{"compound": "In2GaAlP4", "space_group": "Pmm2", "method": "LDA", "volume of the conventional unit cell [Å³]": 178.2, "number of formula units Z": 1}
{"compound": "titanium tin carbide MAX phase", "method": "PBEsol", "volume of the conventional unit cell (8 atoms) [Å³]": 116.4, "volume per atom [Å³]": 14.55}
{"compound": "rhombohedral LaOF", "space_group": "R-3m", "method": "r2SCAN", "volume of the conventional unit cell (hexagonal axes) [Å³]": 287.1, "number of atoms in the cell": 18}
{"compound": "orthorhombic SrZrO3 (strontium zirconate)", "space_group": "Imma, no. 74", "method": "HSE06", "volume of the conventional unit cell (Z = 4) [Å³]": 277.4, "volume per atom [Å³]": 13.87}
{"compound": "monoclinic Pt4Y4Sr", "space_group": "C2/m, no. 12", "method": "PBEsol", "volume of the conventional unit cell [Å³]": 446.0, "number of atoms in the cell": 18}
{"compound": "monoclinic ordered Zn0.2Cd0.8S0.8Se0.2", "space_group": "Cm, no. 8", "method": "PBEsol", "volume of the conventional unit cell [Å³]": 484.6, "number of atoms in the cell": 20, "volume per atom [Å³]": 24.23}
{"compound": "Na3LuO3", "space_group": "P63/mmc", "method": "r2SCAN", "volume of the conventional unit cell [Å³]": 205.0, "number of formula units Z": 2}
{"compound": "monoclinic AlBa2Ge2", "space_group": "C2/m, no. 12", "method": "PBEsol", "volume of the conventional unit cell (Z = 4) [Å³]": 598.4, "volume per atom [Å³]": 29.92}
{"compound": "rhombohedral Ag5Pt3", "space_group": "R-3m, no. 166", "method": "PBEsol", "volume of the conventional unit cell (hexagonal axes) [Å³]": 380.1, "number of atoms in the cell": 24}
{"compound": "monoclinic SnNb2Pb3O9", "space_group": "Pm, no. 6", "method": "r2SCAN", "volume of the conventional unit cell [Å³]": 234.3, "number of formula units Z": 1, "volume per atom [Å³]": 15.62}
{"compound": "trigonal AlSrSiH", "space_group": "P3m1, no. 156", "method": "SCAN", "volume of the conventional unit cell (4 atoms) [Å³]": 76.15}
{"compound": "tetragonal GaAl2N2As", "space_group": "I4mm, no. 107", "method": "rMS-RPBEl", "volume of the conventional unit cell (12 atoms) [Å³]": 153.3}
{"compound": "MgBeS2", "space_group": "P41212", "method": "r2SCAN", "volume of the conventional unit cell [Å³]": 300.8, "number of atoms in the cell": 16, "volume per atom [Å³]": 18.80}
{"compound": "Cs2AgCuBr3Cl3", "space_group": "Fmm2", "method": "SG4", "volume of the conventional unit cell (40 atoms) [Å³]": 1160}
{"compound": "tetragonal PtBa2Se", "space_group": "P4/mmm, no. 123", "method": "PET-MAD-S 1.6+D3(BJ) (machine-learned potential)", "volume of the conventional unit cell [Å³]": 135.7, "number of formula units Z": 1, "volume per atom [Å³]": 33.92}
{"compound": "rhombohedral Bi3SnIn10Ni12", "space_group": "R3m, no. 160", "method": "r2SCAN", "volume of the conventional unit cell (hexagonal axes) [Å³]": 1491, "number of atoms in the cell": 78, "volume per atom [Å³]": 19.11}
{"compound": "tetragonal GeSi11", "space_group": "P-4m2, no. 115", "method": "PBE", "volume of the conventional unit cell (Z = 1) [Å³]": 248.1}
{"compound": "CdCl2", "space_group": "P-3m1", "method": "r2SCAN+D3(BJ)", "volume of the conventional unit cell [Å³]": 74.01, "number of formula units Z": 1, "volume per atom [Å³]": 24.67}
{"compound": "rhombohedral ScAg2NaCl6", "space_group": "R3, no. 146", "method": "r2SCAN", "volume of the conventional unit cell (hexagonal axes) [Å³]": 717.9, "number of atoms in the cell": 30}
{"compound": "LiBO2", "space_group": "Pna21", "method": "r2SCAN", "volume of the conventional unit cell (Z = 4) [Å³]": 114.7}
{"compound": "MgLi2SnTe4", "space_group": "I-4", "method": "HISS+SOC", "volume of the conventional unit cell [Å³]": 522.7, "number of atoms in the cell": 16}
{"compound": "Y2InGaS6", "space_group": "P-6m2", "method": "LDA", "volume of the conventional unit cell [Å³]": 226.9, "number of formula units Z": 1}
{"compound": "SrCaCo4As4", "space_group": "I422", "method": "r2SCAN+rVV10", "volume of the conventional unit cell [Å³]": 322.1, "number of formula units Z": 2}
{"compound": "Ca3ZnCu2O6", "space_group": "P2/m", "method": "LDA", "volume of the conventional unit cell [Å³]": 135.9, "number of formula units Z": 1}
{"compound": "rhombohedral Be3Hg2S4Se", "space_group": "R3m, no. 160", "method": "r2SCAN+D4", "volume of the conventional unit cell (hexagonal axes, Z = 3) [Å³]": 564.9}
{"compound": "B2 RuZr", "space_group": "Pm-3m", "method": "PET-OMAD-S (machine-learned potential)", "volume of the conventional unit cell [Å³]": 33.69, "number of atoms in the cell": 2, "volume per atom [Å³]": 16.84}
{"compound": "trigonal Li2GeTe2", "space_group": "P-3m1, no. 164", "method": "r2SCAN+rVV10", "volume of the conventional unit cell (5 atoms) [Å³]": 121.6}
{"compound": "rhombohedral CoRuVSi3", "space_group": "R3m, no. 160", "method": "r2SCAN", "volume of the conventional unit cell (hexagonal axes, Z = 3) [Å³]": 251.3, "volume per atom [Å³]": 13.96}
{"compound": "cubic Cr2CaS4", "space_group": "Fd-3m, no. 227", "method": "PBE", "volume of the conventional unit cell (56 atoms) [Å³]": 1174, "volume per atom [Å³]": 20.97}
{"compound": "SrNi2F6", "space_group": "P-31m", "method": "SevenNet-0 (machine-learned potential)", "volume of the conventional unit cell (9 atoms) [Å³]": 128.8}
{"compound": "monoclinic NiZrHfS4", "space_group": "Cm, no. 8", "method": "PBEsol", "volume of the conventional unit cell (14 atoms) [Å³]": 257.5}
{"compound": "monoclinic Ag2Au2CaBa", "space_group": "C2/m, no. 12", "method": "r2SCAN", "volume of the conventional unit cell [Å³]": 308.8, "number of formula units Z": 2}